compound & symmetry & method & remark & result & expt. \\
\hline
AlF$_{6}$HgK & #163 & r2SCAN & - & E above hull 32 meV per atom; cohesive energy 4.07 eV atom⁻¹; ρ 4.39 g/cc; formation enthalpy with spin-orbit coupling -2.935 eV atom⁻¹ & - \\
Co$_{3}$Se$_{4}$V & #160 & r2SCAN & - & E above hull 33 meV per atom; cohesive energy 4.10 eV atom⁻¹; ρ 5.41 g/cc & - \\
Cu$_{4}$KMgO$_{13}$V$_{3}$ & #11 & r2SCAN+U & - & E above hull 3 meV per atom; ρ 4.25 g/cc & - \\
CoSO4 & Pnma & r2SCAN+U & - & E above hull 0.0 meV per atom; ρ 3.75 g/cc & density = 3.71 g/cm³ (H0_9 type) \\
BiNa$_{3}$Pm$_{2}$Te$_{6}$ & #12 & r2SCAN+rVV10 & 4f levels left out & E above hull 6 meV per atom; ρ 5.69 g/cc; formation enthalpy with spin-orbit coupling -1.232 eV atom⁻¹ & - \\
PbSr$_{4}$Te$_{5}$ & #139 & r2SCAN+rVV10 & - & E above hull 7 meV per atom; cohesive energy 4.06 eV atom⁻¹; ρ 5.44 g/cc; formation enthalpy with spin-orbit coupling -1.697 eV atom⁻¹ & - \\
Al$_{3}$BN$_{4}$ & #8 & r2SCAN & - & E above hull 259 meV per atom; cohesive energy 5.82 eV atom⁻¹; ρ 3.30 g/cc & - \\
delafossite copper(I) gallium oxide & #166 & r2SCAN & - & E above hull 0.0 meV per atom; cohesive energy 4.61 eV atom⁻¹; ρ 6.30 g/cc & density = 6.034 g/cm³ (X-ray) \\